Simulation summary

crystal & symmetry & system & method & remark & result \\
\hline
MgAgAu₂Zn & P2₁/m & - & r2SCAN meta-GGA & - & L* (CIELAB colour) 89; color coordinate a* 0.00; CIELAB b* (+ yellow, − blue) 4; CIELAB chroma 4 \\
Hf₁₅SiO₃₂ & P1 & - & r2SCAN meta-GGA & - & elastic constant C45 -20.9 GPa; elastic constant C46 1.9 GPa; elastic constant C56 5.0 GPa \\
Hg₀.₃₁₂₅Mg₀.₆₈₇₅S/Ge heterojunction, pseudomorphic on GaAs(110) & - & - & HSE06 + spin-orbit coupling & this method failed a lab check: barrier for electrons & electron barrier from Hg₀.₃₁₂₅Mg₀.₆₈₇₅S into Ge 0.227 eV \\
Ge₃Si₂C & P3m1 & (10-10)-plane biaxial strain: +1% & GFN1-xTB (tight binding) & - & average volume per atom 20.1 Å^3/atom \\